Within spin-polarised G0W0 from HSE06, TiCrO4 in P21/c (start: HSE06) is found to have an energy of the lowest unoccupied d state relative to the CBM (G0W0 on HSE06) of 0.00 eV.